Simulation summary

* calcium copper fluoride (Ca2CuF6) (space group Cmce): r2SCAN meta-GGA effective valence band density of states (300 K) 1.2e+21 cm⁻³, separation of the two highest valence bands in the VBM spin channel 0.00 eV, magnitude of the VBM offset between spin channels 0.24 eV
* cesium cobalt vanadium fluoride (CsCoVF6) (space group P-1): r²SCAN+U effective valence band density of states (300 K) 1.9e+21 cm⁻³, separation of the two highest valence bands in the VBM spin channel 0.02 eV, magnitude of the VBM offset between spin channels 0.00 eV
* iron titanium oxide (Fe6Ti4O15) (space group P-1): r²SCAN+U effective valence band density of states (300 K) 4.3e+20 cm⁻³, separation of the two highest valence bands in the VBM spin channel 0.00 eV, magnitude of the VBM offset between spin channels 1.08 eV
* magnesium chromium nitride (Mg2CrN3) (space group Cmc2_1): r2SCAN meta-GGA effective valence band density of states (300 K) 2.3e+20 cm⁻³, separation of the two highest valence bands in the VBM spin channel 0.05 eV, magnitude of the VBM offset between spin channels 1.29 eV
* Mn2O3F (space group Imma): r²SCAN+U effective valence band density of states (300 K) 2.6e+20 cm⁻³, separation of the two highest valence bands in the VBM spin channel 0.00 eV, magnitude of the VBM offset between spin channels 0.37 eV
* rubidium gallium neptunium chloride (Rb2GaNpCl6) (space group P-1): r²SCAN+rVV10 effective valence band density of states (300 K) 2.1e+20 cm⁻³, separation of the two highest valence bands in the VBM spin channel 0.09 eV, magnitude of the VBM offset between spin channels 1.41 eV
* Tl2MgCrF6 (space group I4/mmm): r²SCAN+U effective valence band density of states (300 K) 7.4e+20 cm⁻³, separation of the two highest valence bands in the VBM spin channel 0.98 eV, magnitude of the VBM offset between spin channels 2.74 eV
* potassium bismuth chromium chloride (KBiCrCl6) (space group C2/c): r²SCAN+U+rVV10 effective valence band density of states (300 K) 6.4e+20 cm⁻³, separation of the two highest valence bands in the VBM spin channel 0.00 eV, magnitude of the VBM offset between spin channels 1.96 eV
* rubidium strontium vanadium fluoride (Rb2SrV3F12) (space group C2/m): r²SCAN+U effective valence band density of states (300 K) 3.5e+20 cm⁻³, separation of the two highest valence bands in the VBM spin channel 0.11 eV